## ScTi3P2 [I4mm]
PET-OMat-S (machine-learned potential) results
unit cell volume: 188.1 Å³
number of atoms in the cell: 12

## A15 Nb$_{3}$Si
DFT (r2SCAN) results
unit cell volume: 132.4 Å³
number of atoms in the cell: 8
volume per atom: 16.55 Å³